Calculated properties

Calculations on orthorhombic RbKC$_{2}$ (Pmm2) with DFT-HSE06 yield a cell volume V of 214.5 Å³ and a number of formula units Z of 2.
Calculations on monoclinic La$_{6}$Ag$_{2}$O (P2$_{1}$/c) with DFT-r2SCAN yield a unit cell volume (18 atoms) of 536.2 Å³ and a volume per atom of 29.79 Å³.
With SevenNet-0 (machine-learned potential), we obtain for Na8HfO6 (R-3) a unit-cell volume (hexagonal axes) of 591.2 Å³ and a number of atoms in the cell of 45.
With DFT-PBEsol, we obtain for tetragonal AlGeTaO6 (P42nm, tetragonal) a unit cell volume (18 atoms) of 180.5 Å³.
With DFT-r2SCAN, we obtain for matlockite (PbClF) (P4/nmm) a conventional cell volume (Z = 2) of 122.6 Å³.
With DFT-r2SCAN, we obtain for rhombohedral Ta$_{4}$Sn (R-3m) a cell volume (hexagonal axes, Z = 3) of 279.6 Å³.
Calculations on A15 V3Ga (Pm-3n) with PET-OMat-S (machine-learned potential) yield a unit-cell volume of 109.7 Å³ and a number of formula units Z of 2.
With DFT-r2SCAN, we obtain for orthorhombic LaNiNb$_{2}$N$_{4}$ (Cmcm) a volume of the conventional unit cell (Z = 4) of 375.7 Å³.
Calculations on Mn10Si3Sb3 (P-62m) with DFT-r2SCAN yield a cell volume (Z = 1) of 239.8 Å³.
With DFT-r2SCAN, we obtain for tetragonal Rb$_{2}$TlLuCl$_{6}$ (P4/mmm) a unit cell volume (10 atoms) of 356.2 Å³.
With DFT-r2SCAN, we obtain for antiperovskite Fe3RhN (Pm-3m) a unit cell volume (5 atoms) of 56.50 Å³.
Calculations on Zr6Mn7Ga8Sn8 (I4/mmm) with DFT-PBE yield a cell volume V (Z = 2) of 1093 Å³.
With PET-OMat-S (machine-learned potential), we obtain for Ga2ScN3 (P63mc) a volume of the unit cell of 152.9 Å³ and a number of formula units Z of 2.
Calculations on rhombohedral Ta$_{2}$W$_{3}$ (R-3m) with EAM (force field) yield a cell volume V (hexagonal axes) of 248.7 Å³ and a number of atoms in the cell of 15.
With r2SCAN+D3(BJ), we obtain for LaF2I (R-3m) a unit cell volume (hexagonal axes) of 529.7 Å³ and a number of formula units Z of 6.
Calculations on orthorhombic Nb$_{3}$Cr$_{2}$Mo$_{3}$ (Immm) with DFT-HSE06 yield a unit cell volume (16 atoms) of 244.1 Å³ and a volume per atom of 15.26 Å³.
With r2SCAN+U, we obtain for monoclinic NaLi$_{4}$CuCo$_{3}$Si$_{3}$O$_{12}$ (Pc) a unit cell volume of 511.2 Å³ and a number of atoms in the cell of 48.
With DFT-PBEsol, we obtain for tetragonal PdNiSn (P4$_{2}$/mmc) a unit cell volume of 100.7 Å³ and a number of formula units Z of 2.
Calculations on B3 BeS with PBEsol+D3(BJ)-ATM yield a unit cell volume of 110.7 Å³ and a number of atoms in the cell of 8.
With DFT-PBEsol, we obtain for rhombohedral AgCu$_{4}$PdSn$_{2}$ (R3m) a unit-cell volume (hexagonal axes) of 361.0 Å³ and a number of atoms in the cell of 24.
Calculations on rhombohedral Zr$_{5}$B$_{3}$ (R-3m) with DFT-r2SCAN yield a cell volume (hexagonal axes, 48 atoms) of 779.5 Å³.
Calculations on MoSeTe (P-3m1) with PBE+D3(BJ) yield a cell volume of 131.3 Å³, a number of atoms in the cell of 6 and a volume per atom of 21.89 Å³.
Calculations on cubic Ba$_{2}$CdSeO$_{6}$ (Fm-3m) with DFT-HSE06 yield a volume of the conventional unit cell of 544.6 Å³, a number of formula units Z of 4 and a volume per atom of 13.61 Å³.
Calculations on USi2 (P6/mmm) with DFT-HSE06 (remark: doubtful: it relaxed to a cell whose proportions differ from the given one's by over 8%) yield a unit-cell volume (Z = 1) of 47.64 Å³.